DFT results

Q: What does HSE06 give for Lu2Cu2HgSe5 (R3m)?
A: The volume of the unit cell (hexagonal axes, 30 atoms) is 724.5 Å³ and the volume per atom is 24.15 Å³.

Task: estimate the r²SCAN+rVV10 result for K3Au3As2 (#166).
Answer: unit cell volume (hexagonal axes, 24 atoms) 642.0 Å³

Task: estimate the HSE06 result for Ti4Ta4SiGe3 (Amm2).
Answer: volume of the unit cell (24 atoms) 403.4 Å³

Task: estimate the r²SCAN result for InGa3As3P (#8).
Answer: unit cell volume 376.0 Å³ and number of formula units Z 2

Q: What does PBE give for PdCd3 (#221)?
A: The unit-cell volume (Z = 1) is 77.06 Å³.

Task: estimate the r²SCAN result for La6Al2CN (#225).
Answer: cell volume V 1103 Å³, number of atoms in the cell 40 and volume per atom 27.58 Å³

Task: estimate the r²SCAN result for Hf5Sn2 (#166).
Answer: unit cell volume (hexagonal axes) 455.9 Å³ and number of formula units Z 3

Q: What does PBEsol give for HfTaCSn (#156)?
A: The volume of the unit cell is 152.3 Å³ and the number of atoms in the cell is 8.